Crystal; Space group; System; Functional; Remark; Result
trigonal Zr4CSb2N; P-3m1; -; DFT (r2SCAN); -; Fermi-level density of states 0.45 per eV per atom
triclinic UV2O7(SeO3); P-1; -; r2SCAN+rVV10; -; average volume per atom 14.8 Å³ per atom
rhombohedral LiV3O4; R-3m; -; DFT (r2SCAN); -; magnetic moment 0.00 μB per atom
rhombohedral CaCuZn2; R3m; -; DFT (r2SCAN); -; "orbital-resolved DOS at E_F for Ca 3d (eV⁻¹ per Ca atom) 0.49; orbital-resolved DOS at E_F for Cu 3d (eV⁻¹ per Cu atom) 0.075; orbital-resolved DOS at E_F for Zn 3d (eV⁻¹ per Zn atom) 0.008"
Li12Hf5Ni2Cu25; Amm2; -; DFT (r2SCAN); -; average volume per atom 14.7 Å³ per atom
titanite-type CaAlSiO4F; -; N(O), Wyckoff position 8f (0.1, 0.21, 0.61); r2SCAN with HSE06 band edges; -; "(2+/+) thermodynamic transition level above the valence band edge 1.34 eV; (2+/+) thermodynamic transition level below the conduction band edge 5.93 eV; (+/0) thermodynamic transition level above the valence band edge 1.41 eV; donor ionization energy (+/0) 5.85 eV"
hexagonal Ca3PtGa3Sn2; P-62m; -; DFT (r2SCAN); -; "reflection dip wavelength λ_dip 410 nm; R at the reflectance dip 47 %"
hexagonal Sr5Mg; P-62m; (10-10) surface plane, 12.1-Å-thick slab; hybrid DFT (HSE06); -; workfunction 2.53 eV
tetragonal bismuth oxytelluride; I4/mmm; -; DFT (r2SCAN); -; "ΔE_hull 0.0 meV/atom; cohesive energy of the solid 3.46 eV atom⁻¹; ρ_calc 9.43 g/cc; formation energy per atom including spin-orbit coupling -0.781 eV atom⁻¹"
orthorhombic YbNiGe2; Immm; -; DFT (r2SCAN); -; "mean Bader effective charge Q_B of Yb 1.43 e; mean Bader effective charge Q_B of Ni -0.51 e; mean Bader effective charge Q_B of Ge -0.46 e"
monoclinic hafnium dioxide; -; F(O)-Sr(Hf) associate; DFT (r2SCAN); at or just beyond a band edge in HSE06; (−/2−) thermodynamic transition level above the valence band edge 4.91 eV
monoclinic Ba4SI4; C2/m; -; r2SCAN+rVV10; -; "reflection dip wavelength λ_dip 570 nm; R at the reflectance dip 4 %"